Simulation summary

r2SCAN predicts that Ga3AlCu4Se2Te6 [No. 1] has an Al–neighbour distance averaged over the 4 closest atoms of 2.596 Å.
r2SCAN gives GaAl2Cd3As3Se3 [No. 8] an Al–neighbour distance averaged over the 4 closest atoms of 2.469 Å and a Ga–neighbour distance averaged over the 4 closest atoms of 2.481 Å.